Simulation summary

Q: What does r2SCAN meta-GGA give for Al4NiCe [Cmcm, #63]?
A: The cerium 5d density of states at the Fermi energy per eV per cerium atom is 0.41, the cerium 4f density of states at the Fermi energy per eV per cerium atom is 1.58, the nickel 3d density of states at the Fermi energy per eV per nickel atom is 0.24 and the aluminum 3p density of states at the Fermi energy per eV per aluminum atom is 0.19.